DFT results

Q: What does DFT-r2SCAN give for orthorhombic Sr2Pt2Ge (Fdd2, #43)?
A: The absorption of a small sphere in water (400 to 700 nm) is 24 μm²/μm³ and the absorption of a small sphere in water (700 to 1350 nm) is 5.4 μm²/μm³.

Q: What does DFT-HSE06 give for F in an interstitial position next to an As dopant on a Si site in alpha-quartz silica (remark: F_i(+1) can rearrange into a lower defect; F_i can rearrange into a lower defect)?
A: The binding energy (positive if they attract) (Fermi level at the valence band's top) is -0.87 eV.

Task: estimate the DFT-r2SCAN result for tetragonal Mg2VRh3 (P4/mmm, #123).
Answer: energy of formation -0.52 eV/atom

Q: What does DFT-r2SCAN give for orthorhombic RbGd2F7 (Cmmm, #65)?
A: The bulk over shear modulus is 2.90, the longitudinal sound speed is 4.04 km/s, the transverse sound speed is 1.96 km/s, the mean sound speed is 2.21 km/s, the Debye temperature is 250 K and the minimum lattice thermal conductivity is 0.64 W/(m K).

Task: estimate the r2SCAN shifted to the HSE06 gap result for tetragonal Li2BaS2 (I4/mmm, #139).
Answer: onset of direct absorption at 1 per μm 3.27 eV, calculated onset above band gap 0.32 eV, onset of direct absorption at 10 per μm 4.22 eV, direct absorption at 589 nm 0.00 per μm and efficiency of an ideal solar cell 0.5 μm thick by direct absorption 2.2 %

Q: What does DFT-r2SCAN give for orthorhombic CsZnPO4 (cesium zinc phosphate) (Pna21, #33)?
A: The electrons per atom (filled shells, O 2p) is 5.2 and the band centre from the valence band top (filled shells, O 2p) is -2.55 eV.

Q: What does DFT-r2SCAN give for rhombohedral Mg4PdAg2 (R-3m, #166)?
A: The unscreened plasma energy of free electrons is 6.11 eV, the least unscreened plasma energy over polarisations is 5.29 eV, the lowest plasmon is 8.92 eV, the plasmonic quality −ε1/ε2 at 633 nm is 2.1, the sunlight absorbed by an opaque piece is 23 % and the daylight through a 10 nm film is 41 %.

Q: What does DFT-r2SCAN give for tetragonal TiFeRhPt (I-4m2, #119)?
A: The plasma frequency is 4.92 eV, the rms Fermi velocity is 4.47 ×10⁵ m/s, the resistivity times mean free path is 10.5 ×10⁻¹⁶ Ω m², the lowest plasma frequency is 4.63 eV, the highest plasma frequency is 5.46 eV and the resistivity times mean free path along best axis is 9.18 ×10⁻¹⁶ Ω m².